First-principles data

When the orthorhombic ordered W0.5Mo0.5CoB(120) surface [Pmn2_1, #31] is calculated with DFT (r2SCAN) (remark: on (120), next to Co, Mo and W, at a higher saddle than the lowest, with the bond at 1.21 Å), the r2SCAN saddle-point energy for N2 dissociation is 0.24 eV.